Calculated properties

At the HSE06+SOC level, electrons in MgAlON in Pca21 shows a Seebeck coefficient at 900 K (doping 1e+18 per cm³) of -496 μV/K, a Seebeck coefficient at 900 K (doping 1e+19 per cm³) of -300 μV/K and a Seebeck coefficient at 900 K (doping 1e+20 per cm³) of -126 μV/K. At the r2SCAN meta-GGA level, Tl<sub>2</sub>PdF<sub>4</sub> in C2/m, no. 12 shows a hole mass (at 10° from [101]) of 1.1 m_e, a hole mass (along b) of 1.5 m_e and a hole mass (at 30° from [10−1]) of 2.6 m_e. According to r2SCAN meta-GGA, K3Cu2Cl9 in C2/c has a largest atomic moment of 0.79 μB, a magnetisation of 0.00 T and a lead of parallel spins over the best other order of -33 meV per magnetic atom. At the DFT (PBEsol) level, GaB4As3PSb in P1 (-1.6% uniaxial strain along [100]) shows a theoretical smallest direct gap of 1.765 eV. According to r²SCAN+rVV10 with HSE06 band edges, N incorporated on the O sublattice in C<sub>6</sub>H<sub>5</sub>K<sub>2</sub>NaO<sub>7</sub> in P-1, no. 2 (Wyckoff position 2i (0.41, 0.09, 0.2)) has a transition level above valence band (+1/0) of 2.35 eV, a transition level below conduction band (+1/0) of 3.89 eV, a transition level above valence band (0/-1) of 3.62 eV and a transition level below conduction band (0/-1) of 2.62 eV. According to r²SCAN+rVV10, tetragonal TaP(001) covered by cubic TaC(100) has a shortest distance across of 2.27 Å and a contact potential of -0.907 eV. At the r²SCAN+rVV10 level, CrSnSe2 in P21/m shows a sizes of spin moments (with spin-orbit coupling, Cr) of 2.75 μB. According to optB88-vdW, the (0001) surface of Sc4HfAl2 in R-3m (7.3 Å film) (remark: doubtful: it includes the strain energy of another functional's geometry) has a surface energy of 1.3 J/m2.